Simulation summary

At the WC level, θ-manganese mononitride (space group I4/mmm) shows a net magnetization of 0.00 Bohr magnetons per atom.